Simulation summary

When palladium diselenide (PdSe₂) [C2/c, #15] is calculated with r2SCAN+D3(BJ), the volume of the conventional unit cell is 244.1 Å³ and the number of atoms in the cell is 12.

We ran GGA-PBE on ReNF [I4/m, #87] and found that its volume of the conventional unit cell is 331.4 Å³ and its number of formula units Z is 8.

When HfZrTi₂O₈ [I4̄m2, #119] is calculated with SevenNet-0+D3(BJ) (machine-learned potential), the volume of the conventional unit cell is 297.0 Å³ and the number of formula units Z is 2.

When plutonium monosilicide (PuSi) [Pm3̄m, #221] is calculated with HSE, the volume of the conventional unit cell (2 atoms) is 42.00 Å³ and the volume per atom is 21.00 Å³.

We ran r²SCAN on Ti₃MoB₄ [R3̄m, #166] and found that its volume of the conventional unit cell (hexagonal axes, Z = 3) is 272.8 Å³.

We ran r²SCAN on TaNiIrZn [F4̄3m, #216] and found that its volume of the conventional unit cell is 225.4 Å³ and its number of formula units Z is 4.

We ran WC on Li2ZnSi [F-43m] and found that its volume of the conventional unit cell is 217.2 Å³ and its number of atoms in the cell is 16.

When MgZnLa₂In₂ [C2/m, #12] is calculated with GGA-PBEsol (remark: doubtful: it relaxed to a cell whose proportions differ from the given one's by over 8%), the volume of the conventional unit cell is 317.9 Å³ and the number of formula units Z is 2.

We ran DFT-LDA on double perovskite LiBa2ReO6 [Fm-3m] and found that its volume of the conventional unit cell is 506.0 Å³ and its number of formula units Z is 4.

When Cu₂GaAlO₄ [P3̄m1, #164] is calculated with r²SCAN, the volume of the conventional unit cell (8 atoms) is 83.28 Å³.

When TlBaScBr₆ [P2₁, #4] is calculated with r2SCAN+rVV10, the volume of the conventional unit cell (18 atoms) is 580.3 Å³.

We ran GFN1-xTB (tight binding) on Ge₂SiC [P6̄m2, #187] and found that its volume of the conventional unit cell (4 atoms) is 95.52 Å³.